DFT results

Calculations on W2Mo2STe7 [Cm] with r2SCAN+rVV10 yield a cell volume of 597.8 Å³ and a number of formula units Z of 2.
With PET-MAD-S 1.6 (machine-learned potential), we obtain for AlGa₂InSb₄ [R3m] a cell volume (hexagonal axes) of 733.7 Å³ and a number of atoms in the cell of 24.
With PBE, we obtain for AgCl₆ [R3̄] a cell volume (hexagonal axes) of 1025 Å³ and a number of formula units Z of 3.
With r2SCAN, we obtain for B₁₀CaO₁₉Pu₂ [C2] a cell volume of 646.4 Å³ and a number of atoms in the cell of 64.
With HSE06, we obtain for CuO₇Sc₄ [C2/m] a cell volume (24 atoms) of 264.5 Å³ and a volume per atom of 11.02 Å³.
With LDA, we obtain for Ge₃SSe₃Sn [Pmm2] a cell volume of 175.7 Å³ and a number of atoms in the cell of 8.
With r2SCANh, we obtain for AlIrTiZn [F4̄3m] a cell volume of 227.5 Å³ and a number of formula units Z of 4.
With PBE, we obtain for AgAsLi₂ [F4̄3m] a cell volume (16 atoms) of 254.4 Å³.
With MS1, we obtain for MgTiRhGa [F-43m] a cell volume (16 atoms) of 239.2 Å³ and a volume per atom of 14.95 Å³.
Calculations on rock-salt ZrN [Fm-3m] with LDA yield a cell volume (Z = 4) of 92.99 Å³.
With PBE, we obtain for CdSb2TiS6 [R3] a cell volume (hexagonal axes) of 701.7 Å³, a number of formula units Z of 3 and a volume per atom of 23.39 Å³.
With MACE-MPA-0 (machine-learned potential), we obtain for Al₆Si₅ [R3̄c] a cell volume (hexagonal axes) of 1273 Å³, a number of formula units Z of 6 and a volume per atom of 19.29 Å³.
With PET-OMat-S+D3(BJ) (machine-learned potential), we obtain for GeLiOsTa [F4̄3m] a cell volume (16 atoms) of 225.9 Å³ and a volume per atom of 14.12 Å³.
Calculations on Ag₂CuY₈ [C2/m] with r2SCAN yield a cell volume of 605.0 Å³ and a number of formula units Z of 2.
Calculations on CaLi₄Sc₃ [Cmmm] with PBEsol yield a cell volume (16 atoms) of 361.1 Å³.
With r2SCAN+U, we obtain for MoO3 [I23] a cell volume of 427.5 Å³ and a number of atoms in the cell of 32.
Calculations on WMoSi4 [P4/nmm] with r2SCAN-L yield a cell volume of 162.0 Å³ and a number of formula units Z of 2.
Calculations on Ba₂CaSr [Imm2] with PBEsol yield a cell volume of 410.5 Å³ and a number of formula units Z of 2.
With LDA, we obtain for OPtS [P3m1] a cell volume (Z = 1) of 40.22 Å³.
Calculations on Ag₂Al₂La [I4/mmm] with PBEsol yield a cell volume of 208.9 Å³ and a number of formula units Z of 2.
With PBE, we obtain for Hf2ZrO6 [Immm] a cell volume of 197.5 Å³ and a number of formula units Z of 2.
Calculations on aluminum thiophosphate [I222] with rev-vdW-DF2 yield a cell volume of 289.1 Å³ and a number of atoms in the cell of 12.
With r2SCAN, we obtain for Br₄NaNd [P1̄] a cell volume of 378.6 Å³ and a number of atoms in the cell of 12.
With PBE, we obtain for CuSe₄TaTl₂ [Fddd] a cell volume of 1954 Å³, a number of atoms in the cell of 64 and a volume per atom of 30.53 Å³.
Calculations on AuBa₂GaP [P2₁/m] with r2SCAN+rVV10 yield a cell volume of 299.4 Å³ and a number of atoms in the cell of 10.
Calculations on Ag₂CdGa₂S₈Zn₃ [P1] with r2SCAN yield a cell volume of 339.7 Å³, a number of formula units Z of 1 and a volume per atom of 21.23 Å³.
With PBE+D3(BJ), we obtain for sulfur [C2] a cell volume (6 atoms) of 143.0 Å³ and a volume per atom of 23.84 Å³.
With WC, we obtain for tausonite (STO) a cell volume of 59.26 Å³, a number of formula units Z of 1 and a volume per atom of 11.85 Å³.
Calculations on AgCa₅ [P4/mmm] with PBEsol yield a cell volume (6 atoms) of 208.5 Å³.
With r2SCAN+rVV10, we obtain for Bi₃InTe₆ [R3̄m] a cell volume (hexagonal axes) of 2054 Å³ and a number of atoms in the cell of 60.
Calculations on orthorhombic Y2W3O12 [Pbcn] with r2SCAN yield a cell volume of 1434 Å³ and a number of atoms in the cell of 68.
With r2SCAN, we obtain for Co₄Li₂NaSc₅ [P4/mmm] a cell volume of 226.3 Å³ and a number of formula units Z of 1.